According to an index that was given by hand, AlFeMg₂O₃P (P4/nmm) (gap: HSE06) (remark: with an index that was given by hand) has a best focus (BF) difference between two pitches on the photomask of 11.5 nm, an absorber thickness for OD = 3 at λ = 193 nm of 92 nm, a photomask dense-line image contrast of 99.9 %, a 193 nm refractive index (RI) of the film of 3.50 and a thin-film extinction coefficient (k) at λ = 193 nm of 1.07.

According to Meep, on r²SCAN, monoclinic NbTe2 (C2/m) (gap: HSE06) has a best focus (BF) difference between two pitches on the photomask of 8.1 nm and a photomask dense-line image contrast of 95.2 %.